First-principles data

1. C7H4AgBrO3 (space group P21/c): r²SCAN+rVV10 field gradient Vzz (Ag) -13.2 ×10²¹ V/m², field gradient's asymmetry (Ag) 0.34, field gradient Vzz (Br) 72.1 ×10²¹ V/m², field gradient's asymmetry (Br) 0.14, quadrupole coupling size (Br) 538 MHz, highest NQR line (Br) 270 MHz
2. DyOF (space group R-3m), N on O's site, in the growth that favours it most: r²SCAN with HSE06 band edges (remark: further charges may be stable) formation energy with Fermi level at valence band top (charge +3) -3.20 eV, formation energy with Fermi level at valence band top (charge +2) -1.78 eV, formation energy with Fermi level at valence band top (charge +1) 0.65 eV, formation energy with Fermi level at valence band top (charge 0) 2.26 eV, formation energy with Fermi level at valence band top (charge -1) 4.71 eV
3. TaPt<sub>2</sub>S<sub>3</sub>Se<sub>3</sub> (space group No. 8), 2D sheet, 1-layer: rev-vdW-DF2 (remark: doubtful) work function 4.62 eV
4. SrMg<sub>2</sub>Au (space group No. 63): r²SCAN elastic constant (C11) 63.1 GPa, elastic constant (C12) 28.0 GPa, elastic constant (C13) 36.1 GPa, elastic constant (C22) 50.1 GPa, elastic constant (C23) 20.9 GPa, elastic constant (C33) 70.5 GPa
5. NiPd<sub>5</sub> (space group No. 123): r²SCAN log moment slope with log volume 0.79, hydrostatic bulk modulus 185 GPa
6. Al3GaN4 (space group Pm-3m): SCAN median energy of the optical transitions 9.818 eV
7. RbAcGeO<sub>4</sub> (space group No. 11): r²SCAN energy above hull 49 meV/atom, cohesive energy 5.33 eV/atom, density 5.48 g/cm³, formation energy with spin-orbit coupling -2.544 eV/atom
8. Er2NiAs2 (space group P63/mmc), electrons: HSE06 Seebeck coefficient at 900 K (doping 1e+18 per cm³) -26 μV/K, Seebeck coefficient at 900 K (doping 1e+19 per cm³) -26 μV/K, Seebeck coefficient at 900 K (doping 1e+20 per cm³) -28 μV/K, Seebeck coefficient at 900 K (doping 1e+21 per cm³) -38 μV/K
9. CaSn<sub>7</sub> (space group No. 225), recoil-free γ-ray resonance absorption by tin-119: r²SCAN mean isomer shift against CaSnO3 or SnO2 2.81 mm/s
10. Ni2Pt5Si (space group Pbam): r²SCAN field gradient Vzz (Ni) -4.88 ×10²¹ V/m², field gradient's asymmetry (Ni) 0.04, quadrupole coupling size (Ni) 19.1 MHz, highest NQR line (Ni) 9.56 MHz, field gradient Vzz (Si) 3.15 ×10²¹ V/m², field gradient's asymmetry (Si) 0.38
11. ZnGeTe<sub>2</sub> (space group No. 123): PET-OMAD-S (machine-learned potential) bulk modulus 58 GPa
12. Ba<sub>2</sub>AgBi (space group No. 225): r²SCAN+rVV10 shifted to the HSE06 gap refractive index at long wavelengths 4.99, electronic permittivity 24.9, refractive index at 589 nm 3.14, onset of direct absorption at 1 per μm 0.76 eV, computed onset above band gap 0.47 eV, onset of direct absorption at 10 per μm 0.79 eV
13. BaY<sub>2</sub>Si<sub>2</sub>O<sub>7</sub>F<sub>2</sub> (space group No. 2): r²SCAN mean Bader charge (Ba) 1.68 e, mean Bader charge (Y) 2.33 e, mean Bader charge (Si) 3.31 e, mean Bader charge (O) -1.61 e, mean Bader charge (F) -0.83 e
14. Y<sub>2</sub>Au<sub>3</sub>Zn (space group No. 69): r²SCAN states at the Fermi level per eV per atom of its element (Y 4d) 1.13, states at the Fermi level per eV per atom of its element (Au 5d) 0.062, states at the Fermi level per eV per atom of its element (Zn 3d) 0.007
15. Li2FeSiO4 (space group Pnma): r²SCAN+U shifted to the HSE06 gap onset of direct absorption at 1 per μm 4.09 eV, computed onset above band gap 0.34 eV, onset of direct absorption at 10 per μm 5.64 eV, direct absorption at 589 nm 0.00 per μm, efficiency of an ideal solar cell 0.5 μm thick by direct absorption 0.0 %
16. Na2BaSrP2 (space group P-4m2): GGA-PBEsol (remark: without LO-TO splitting) highest zone-center phonon 224 cm⁻¹
17. SrLaZn<sub>10</sub> (space group No. 47): r²SCAN states at the Fermi level 0.34 per eV per atom
18. α-quartz GeO<sub>2</sub>, migration of the tin interstitial, +4 charge state: r²SCAN (remark: r2SCAN's barrier changed by -0.35 eV from the smaller supercell to the larger, so it may not be converged in the cell's size) migration barrier (along [0 0 1]) 0.77 eV, upper bound on the migration barrier (in all three dimensions) 1.55 eV
19. ZrTiGe<sub>2</sub>O<sub>8</sub> (space group No. 82): rSCAN (remark: doubtful: it includes the strain energy of another functional's geometry) formation energy -2.62 eV per atom
20. 2H-MoSeS (space group No. 186), sulfur vacancy (V<sub>S</sub>): r²SCAN+rVV10 with HSE06 band edges zero phonon line (hole capture at charge -1) 1.00 eV, relaxation energy (hole capture at charge -1) 0.07 eV, emission peak if radiative (hole capture at charge -1) 0.93 eV, emission width at 300 K (hole capture at charge -1) 0.14 eV
21. Cu<sub>2</sub>Zn<sub>3</sub>(AsO<sub>4</sub>)<sub>4</sub> (space group No. 1): r²SCAN volume 12.4 Å³ per atom
22. Ga<sub>7</sub>AlSb<sub>8</sub> (space group No. 216): HSE06+SOC undoped Seebeck coefficient with scattering by density of states (600 K) -582 μV/K, undoped Seebeck coefficient with scattering by density of states (900 K) -353 μV/K
23. CdGeSe<sub>2</sub> (space group No. 123): rVV10 (remark: without LO-TO splitting) highest zone-center phonon 142 cm⁻¹
24. Cs<sub>3</sub>BiSe<sub>4</sub> (space group No. 62): r²SCAN+rVV10 formation energy -0.96 eV per atom